[SevenNet-l3i5 (machine-learned potential)] TaRuCoZn (space group F-43m): lowest optical phonon at the zone centre (negative if imaginary) = 122.8 cm⁻¹
[DFT (PBEsol)] K3Ta2NbO9 (space group P-3m1): lowest optical phonon at the zone centre (negative if imaginary) = -89.39 cm⁻¹, mean electronic relative permittivity = 5.766, long-wavelength refractive index (mean over directions) = 2.401, birefringence (extraordinary less ordinary index) = -0.001
[r2SCAN meta-GGA] Ag2HgGeSSe3 (space group Cm), biaxial ε_∥ = +0.5%, (001) plane: lowest optical phonon at the zone centre (negative if imaginary) = 18.10 cm⁻¹
[DFT (PBEsol)] SrBr2 (space group Fm-3m), on the lattice of BaBr2: lowest optical phonon at the zone centre (negative if imaginary) = 73.88 cm⁻¹
[HSE06 hybrid DFT] YNaSSe (space group Cmmm): lowest optical phonon at the zone centre (negative if imaginary) = 48.88 cm⁻¹
[MACE-MPA-0 (machine-learned potential)] Lu2Si2O7 (space group Fd-3m): lowest optical phonon at the zone centre (negative if imaginary) = 33.08 cm⁻¹
[DFT (PBEsol)] In4AlN5 (space group R3m), -4.5% [1-100] uniaxial strain, lateral dimensions fixed: lowest optical phonon at the zone centre (negative if imaginary) = 49.51 cm⁻¹
[HSE06 hybrid DFT] BSi2As (space group I-42d), biaxial ε_∥ = -0.5%, (100) plane: lowest optical phonon at the zone centre (negative if imaginary) = 156.8 cm⁻¹
[MACE-MPA-0 (machine-learned potential)] ZrCoPtZn (space group F-43m): lowest optical phonon at the zone centre (negative if imaginary) = 136.1 cm⁻¹
[r2SCAN meta-GGA] AgInTe2 (space group I-42m), (110) in-plane biaxial strain of +1%, no out-of-plane cell relaxation: lowest optical phonon at the zone centre (negative if imaginary) = 34.40 cm⁻¹, mean electronic relative permittivity = 7.503, long-wavelength refractive index (mean over directions) = 2.739 [observed: unstrained AgInTe2 (I-42d): electronic permittivity 6.48 (300 K, E perpendicular to [111]); unstrained AgInTe2 (chalcopyrite, I-42d): refractive index 3.4]
[HSE06 hybrid DFT] MgSiO3 (space group Ibam), +2.25% shear, axes [001] and [010]: lowest optical phonon at the zone centre (negative if imaginary) = 28.00 cm⁻¹
[DFT (PBEsol)] ScLiO2 (space group R-3m): lowest optical phonon at the zone centre (negative if imaginary) = -133.9 cm⁻¹, mean electronic relative permittivity = 3.769, long-wavelength refractive index (mean over directions) = 1.941, birefringence (extraordinary less ordinary index) = -0.296
[DFT (PBEsol)] V2MoCr (space group Fm-3m), uniaxially strained by -0.75% along [110]: lowest optical phonon at the zone centre (negative if imaginary) = 243.6 cm⁻¹
[r2SCAN+rVV10] SrPb2O2I2 (space group C2/m), biaxial ε_∥ = +3%, (001) plane: lowest optical phonon at the zone centre (negative if imaginary) = 33.79 cm⁻¹
[r2SCAN meta-GGA] YAuZn2Ga (space group I-4m2): lowest optical phonon at the zone centre (negative if imaginary) = 51.64 cm⁻¹
[SevenNet-l3i5 (machine-learned potential)] SrOs2O6 (space group P-31m): lowest optical phonon at the zone centre (negative if imaginary) = 98.88 cm⁻¹
[r2SCAN meta-GGA] ScZr2MgN (space group P4/mmm): lowest optical phonon at the zone centre (negative if imaginary) = 186.2 cm⁻¹
[r2SCAN meta-GGA] PdAg3 (space group I4/mmm): lowest optical phonon at the zone centre (negative if imaginary) = 117.5 cm⁻¹, resistivity from phonons at 300 K (in the basal plane) = 1.817 μΩ cm, resistivity from phonons at 300 K (along c) = 1.550 μΩ cm, electron-phonon coupling constant λ = 0.089, electrons' mean free path at 300 K = 63.02 nm
[MACE-MPA-0 (machine-learned potential)] NbRh7 (space group Fm-3m): lowest optical phonon at the zone centre (negative if imaginary) = 95.30 cm⁻¹
[DFT (PBEsol)] chalcopyrite CuAlS2 (space group I-42d), biaxial ε_∥ = -3%, (110) plane: lowest optical phonon at the zone centre (negative if imaginary) = 72.47 cm⁻¹
[AM05] B8 MgTe: lowest optical phonon at the zone centre (negative if imaginary) = 93.57 cm⁻¹, mean electronic relative permittivity = 9.030, long-wavelength refractive index (mean over directions) = 3.005, birefringence (extraordinary less ordinary index) = 0.026
[DFT-LDA] In3AlN3P (space group P3m1): lowest optical phonon at the zone centre (negative if imaginary) = 37.50 cm⁻¹
[HSE06 hybrid DFT] Ti3ReNi2 (space group P4/mmm), uniaxially strained by -3% along [100]: lowest optical phonon at the zone centre (negative if imaginary) = 98.27 cm⁻¹
[DFT-LDA] TlCuTe (space group P4/nmm) (remark: doubtful: it relaxed to a cell whose proportions differ from the given one's by over 8%): lowest optical phonon at the zone centre (negative if imaginary) = 41.46 cm⁻¹